Computed values

## triclinic Cr2 Fe3 O24 P6 Sn1 (No. 1)
HSE06 hybrid DFT results
maximum absolute local magnetic moment on Fe (atomic-sphere integration): 4.03 Bohr magnetons
maximum absolute local magnetic moment on Cr (atomic-sphere integration): 3.19 Bohr magnetons

## monoclinic Mn6 O12 Sr1 (No. 12)
HSE06 hybrid DFT results
maximum absolute local magnetic moment on Mn (atomic-sphere integration): 3.27 Bohr magnetons

## triclinic Br1 Cl6 K2 U1 (No. 1)
HSE06 hybrid DFT results
maximum absolute local magnetic moment on U (atomic-sphere integration): 1.06 Bohr magnetons

## NaCrHfO4 (Imma)
HSE06 hybrid DFT results
maximum absolute local magnetic moment on Cr (atomic-sphere integration): 2.51 Bohr magnetons

## KSrMoF6 (P-31c)
HSE06 hybrid DFT results
maximum absolute local magnetic moment on Mo (atomic-sphere integration): 1.76 Bohr magnetons

## Ca3Ni2O7 (Cmc21)
HSE06 hybrid DFT results
maximum absolute local magnetic moment on Ni (atomic-sphere integration): 0.14 Bohr magnetons

## trigonal Cl7 Se1 Zr3 (No. 156)
HSE06 hybrid DFT results
maximum absolute local magnetic moment on Zr (atomic-sphere integration): 0.49 Bohr magnetons

## rhombohedral Nb1 Se1 Te1 (No. 160)
HSE06 hybrid DFT results
maximum absolute local magnetic moment on Nb (atomic-sphere integration): 0.60 Bohr magnetons

## Pr4V5Si4O22 (P-1)
HSE06 hybrid DFT results
remark: 4f moments left out
maximum absolute local magnetic moment on V (atomic-sphere integration): 1.53 Bohr magnetons

## double perovskite Sr2FeIrO6 (No. 14)
HSE06 hybrid DFT results
maximum absolute local magnetic moment on Fe (atomic-sphere integration): 4.00 Bohr magnetons
maximum absolute local magnetic moment on Ir (atomic-sphere integration): 0.98 Bohr magnetons
maximum absolute local magnetic moment on O (atomic-sphere integration): 0.23 Bohr magnetons

## triclinic Ce1 Cl8 Cu2 K1 (No. 2)
HSE06 hybrid DFT results
maximum absolute local magnetic moment on Cu (atomic-sphere integration): 0.37 Bohr magnetons

## tetragonal Ba1 Fe2 O5 Sm1 (No. 123)
HSE06 hybrid DFT results
remark: 4f moments left out
maximum absolute local magnetic moment on Fe (atomic-sphere integration): 3.76 Bohr magnetons

## tetragonal F4 Ni1 Tl2 (No. 139)
HSE06 hybrid DFT results
maximum absolute local magnetic moment on Ni (atomic-sphere integration): 1.74 Bohr magnetons

## hexagonal Br9 Rb3 V2 (No. 194)
HSE06 hybrid DFT results
maximum absolute local magnetic moment on V (atomic-sphere integration): 1.80 Bohr magnetons

## monoclinic C5H9BCl3CuNO3 (No. 9)
HSE06 hybrid DFT results
maximum absolute local magnetic moment on Cu (atomic-sphere integration): 0.70 Bohr magnetons

## tetragonal Ba2 Ir3 Rh1 Sb4 (No. 115)
HSE06 hybrid DFT results
maximum absolute local magnetic moment on Rh (atomic-sphere integration): 0.53 Bohr magnetons
maximum absolute local magnetic moment on Ir (atomic-sphere integration): 0.37 Bohr magnetons

## Rb2Zn3AcF12 (R-3m)
HSE06 hybrid DFT results
maximum absolute local magnetic moment on Zn (atomic-sphere integration): 0.10 Bohr magnetons

## rhombohedral Ba3 Fe1 O6 Rh1 (No. 167)
HSE06 hybrid DFT results
maximum absolute local magnetic moment on Fe (atomic-sphere integration): 4.02 Bohr magnetons
maximum absolute local magnetic moment on O (atomic-sphere integration): 0.12 Bohr magnetons

## monoclinic Al1 Ca2 O5 V1 (No. 8)
HSE06 hybrid DFT results
maximum absolute local magnetic moment on V (atomic-sphere integration): 1.47 Bohr magnetons

## orthorhombic Mn1 O4 U1 (No. 65)
HSE06 hybrid DFT results
maximum absolute local magnetic moment on Mn (atomic-sphere integration): 4.16 Bohr magnetons
maximum absolute local magnetic moment on U (atomic-sphere integration): 0.14 Bohr magnetons
expt.: Mn1 O4 U1 (Imma): ordered moment = 4.9 μB (for Mn, neutron diffraction)

## hexagonal Br2 Ti1 (No. 186)
HSE06 hybrid DFT results
maximum absolute local magnetic moment on Ti (atomic-sphere integration): 1.60 Bohr magnetons